r2SCAN+U run on V3MoO6 (vanadium molybdenum oxide) (space group #148) finished: shear modulus = 81 GPa, Young's modulus (Y) = 216 GPa
r2SCAN meta-GGA run on ScNi3B2 (space group Imma) finished: shear modulus = 122 GPa, Young's modulus (Y) = 310 GPa, ν = 0.27, density ρ = 6.62 g/cm³, bulk modulus B = 220 GPa, universal anisotropy factor A_U = 0.22
r2SCAN meta-GGA run on CsHf3Bi5 intermetallic (space group #191) finished: shear modulus = 13 GPa, Young's modulus (Y) = 33 GPa
r2SCAN meta-GGA run on Ca3OSe2 (space group #15) finished: shear modulus = 28.7 GPa, Young's modulus (Y) = 72.7 GPa, ν = 0.27, density ρ = 3.48 g/cm³, bulk modulus B = 49.9 GPa, universal anisotropy factor A_U = 0.47
r2SCAN+D4 run on HfTa2Te6 (hafnium tantalum telluride) (space group #162) finished: shear modulus = 21 GPa, Young's modulus (Y) = 50 GPa
r2SCAN meta-GGA run on La2Ni2Ag3 intermetallic (space group #12) finished: shear modulus = 26.0 GPa, Young's modulus (Y) = 70.1 GPa, ν = 0.35, density ρ = 8.40 g/cm³, bulk modulus B = 76.2 GPa, universal anisotropy factor A_U = 0.46
r2SCAN+U run on CaMo2O4 (space group Pnma) finished: shear modulus = 72 GPa, Young's modulus (Y) = 190 GPa
r2SCAN meta-GGA run on Ta3Nb3Pt2 (space group R32) finished: shear modulus = 99.9 GPa, Young's modulus (Y) = 262 GPa, ν = 0.31, density ρ = 14.6 g/cm³, bulk modulus B = 227 GPa, universal anisotropy factor A_U = 0.66
r2SCAN meta-GGA run on In3Au2AgY2Sr (space group #38) finished: shear modulus = 33.7 GPa, Young's modulus (Y) = 87.6 GPa, ν = 0.30, density ρ = 8.60 g/cm³, bulk modulus B = 72.2 GPa, universal anisotropy factor A_U = 1.3
r2SCAN meta-GGA run on Th6Mn23-type Fe23Y6 (space group #225) finished: shear modulus = 65.6 GPa, Young's modulus (Y) = 166 GPa, ν = 0.26, density ρ = 6.80 g/cm³, bulk modulus B = 117 GPa, universal anisotropy factor A_U = 0.06
r2SCAN meta-GGA run on PtAl4Si (space group P4/mmm) finished: shear modulus = 50.1 GPa, Young's modulus (Y) = 131 GPa, ν = 0.31, density ρ = 5.27 g/cm³, bulk modulus B = 112 GPa, universal anisotropy factor A_U = 1.1
r2SCAN meta-GGA run on Ba3CdTa2O9 (barium cadmium tantalum oxide) (space group #164) finished: shear modulus = 73.8 GPa, Young's modulus (Y) = 190 GPa, ν = 0.28, density ρ = 7.84 g/cm³, bulk modulus B = 146 GPa, universal anisotropy factor A_U = 0.01